Simulation summary

At the r²SCAN level, Ba5Au2O8 (space group I4/mmm) shows a conventional cell volume (Z = 2) of 525.9 Å³.

According to MACE-MPA-0 (machine-learned potential), MgAu3In2 (space group P-3m1) has a unit cell volume (Z = 1) of 120.3 Å³ and a volume per atom of 20.05 Å³.

According to r2SCAN+D3, diiron arsenide (Fe2As) (space group P4/nmm) has a conventional cell volume (6 atoms) of 82.26 Å³.

According to EAM (force field), PdPtNi2 (space group R-3m) has a volume of the conventional unit cell (hexagonal axes, 12 atoms) of 154.6 Å³.

At the r²SCAN level, La2MoO6 (space group I41/acd) shows a unit cell volume (72 atoms) of 1081 Å³.

At the r²SCAN level, Co2SnSi2 (space group P-3m1) shows a conventional cell volume (5 atoms) of 69.00 Å³ and a volume per atom of 13.80 Å³.

At the AM05 level, AgCuAl2 (space group P-3m1) shows a unit-cell volume of 66.00 Å³ and a number of atoms in the cell of 4.

At the GGA-PBEsol level, Nb5CN4 (space group P-6m2) shows a cell volume V (10 atoms) of 107.5 Å³.

According to GGA-PBE, Nd3Mn8Sn4 (space group P63mc) has a unit cell volume of 577.2 Å³ and a number of atoms in the cell of 30.

At the SevenNet-l3i5 (machine-learned potential) level, Au4Mg3 (space group Immm) shows a unit cell volume of 253.9 Å³ and a number of atoms in the cell of 14.

At the DFT-LDA level, rock-salt ZrN (space group Fm-3m) shows a unit-cell volume (8 atoms) of 92.66 Å³.

According to GGA-PBEsol, Hg7S5Te2 (space group R3m) has a conventional cell volume (hexagonal axes, Z = 3) of 1167 Å³ and a volume per atom of 27.79 Å³.

According to PBE0, Ga4SnSb2Te (space group Fmm2) has a unit cell volume of 2812 Å³, a number of atoms in the cell of 96 and a volume per atom of 29.30 Å³.

According to GGA-PBEsol, BaCu2As2 (space group P4/nmm) has a unit-cell volume of 191.4 Å³, a number of atoms in the cell of 10 and a volume per atom of 19.14 Å³.

At the r2SCAN0 level, Ir4P4TeS3 (space group R3) shows a unit-cell volume (hexagonal axes) of 568.2 Å³, a number of formula units Z of 3 and a volume per atom of 15.78 Å³.

At the MACE-MPA-0 (machine-learned potential) level, CdHgSSe (space group P3m1) shows a unit cell volume of 114.5 Å³, a number of atoms in the cell of 4 and a volume per atom of 28.63 Å³.